Computed values

compound	space group	method	result
Ti₃HfCN₃	Pm-3m	DFT-r2SCAN	unit cell volume (Z = 1) 81.96 Å³
chromium silicon telluride	R-3	rev-vdW-DF2	unit cell volume (hexagonal axes) 820.4 Å³; number of atoms in the cell 30
Nb₃B₂	P4/mbm	SOGGA	unit cell volume (10 atoms) 123.3 Å³
LaCoO3	Imma	CHGNet 0.3.0 (machine-learned potential)	unit cell volume (Z = 4) 238.3 Å³
AlNiCoAs	Pmc2₁	DFT (LDA)	unit cell volume (8 atoms) 100.1 Å³
SnZr₃N	Cmcm	DFT-PBEsol	unit cell volume 358.1 Å³; number of formula units Z 4; volume per atom 17.90 Å³
NiTa₂O₄Se₂	C2/c	DFT-r2SCAN	unit cell volume 561.6 Å³; number of formula units Z 4
CeThO4	I41/amd	DFT-r2SCAN	unit cell volume 337.0 Å³; number of formula units Z 4; volume per atom 14.04 Å³
IrRuLaAsP	Imm2	r2SCAN+SOC	unit cell volume 187.1 Å³; number of atoms in the cell 10; volume per atom 18.71 Å³
Pt₂NaS₃	R-3m	DFT-PBEsol	unit cell volume (hexagonal axes) 731.1 Å³; number of formula units Z 6; volume per atom 20.31 Å³
Au₃V	Pm-3m	DFT-r2SCAN	unit cell volume (Z = 1) 68.42 Å³
CuIn3P2Te2	P-4m2	DFT-r2SCAN	unit cell volume (Z = 1) 223.5 Å³
PtPd₂Yb	P4/mmm	r2SCAN+D3(BJ)-ATM	unit cell volume (Z = 1) 67.01 Å³
ε-Cu3Sn	Pmmn	DFT-r2SCAN	unit cell volume (Z = 2) 112.5 Å³
Tl2O3	Ia-3	DFT (LDA)	unit cell volume 1154 Å³; number of atoms in the cell 80
SrCdSb	C2/m	r2SCAN+rVV10	unit cell volume 385.8 Å³; number of atoms in the cell 12